Calculated properties

trigonal Y3Mg2Tl in P-3m1 by r2SCAN meta-GGA => calculated density 5.29 g/cc, energy above the convex hull of competing phases 15 meV per atom, energy of cohesion 3.24 eV/atom, total density of states (TDOS) at E_F 0.78 per eV per atom
orthorhombic Ag5Te4 in Pmm2 by r2SCAN meta-GGA => calculated density 7.33 g/cc, energy above the convex hull of competing phases 69 meV per atom, energy of cohesion 2.62 eV/atom, total density of states (TDOS) at E_F 0.54 per eV per atom
rhombohedral ordered Ta1.5Nb1.5Ir in R32 by r2SCAN meta-GGA => calculated density 14.71 g/cc, average nearest-neighbour interatomic distance 2.645 Å, a 7.275 Å, unit cell dimension c 8.912 Å, average distance from the Ta site to its 14 nearest neighbors 2.988 Å
tetragonal AgZn2AlSe4 in I-4 by r2SCAN+rVV10 => calculated density 5.17 g/cc, energy above the convex hull of competing phases 20 meV per atom, energy of cohesion 3.39 eV/atom
monoclinic Zn2InNbN4 in Pc by r2SCAN meta-GGA => calculated density 6.18 g/cc, energy of cohesion 4.36 eV/atom
rhombohedral Hg3Al2Se6 in R3 by r2SCAN meta-GGA => calculated density 6.13 g/cc, energy above the convex hull of competing phases 42 meV per atom, energy of cohesion 2.74 eV/atom